Task: estimate the PBE result for KCo₂Hg₉ [No. 191].
Answer: conventional cell volume 302.1 Å³ and number of atoms in the cell 12

Task: estimate the r2SCAN result for Ce₃P₂Te [No. 164].
Answer: volume of the unit cell (6 atoms) 171.4 Å³ and volume per atom 28.56 Å³

Q: What does r²SCAN+rVV10 give for RbAm2Cl8 [C2/m]?
A: The volume of the unit cell (22 atoms) is 563.6 Å³.

Q: What does HISS+SOC give for Pt₃Mg [No. 221]?
A: The unit cell volume is 59.36 Å³ and the number of formula units Z is 1.

Task: estimate the r2SCAN result for PtBiSe [No. 31].
Answer: cell volume 143.3 Å³, number of formula units Z 2 and volume per atom 23.88 Å³

Task: estimate the PBEsol result for CdZn₂P₂ [No. 12].
Answer: cell volume 177.6 Å³ and number of formula units Z 2

Q: What does PET-OMAD-S (machine-learned potential) give for V₅Al₃ [No. 139]?
A: The unit cell volume is 219.2 Å³ and the number of formula units Z is 2.

Task: estimate the PET-OMat-S (machine-learned potential) result for NiZnPb₂ [No. 164].
Answer: unit cell volume (Z = 1) 88.00 Å³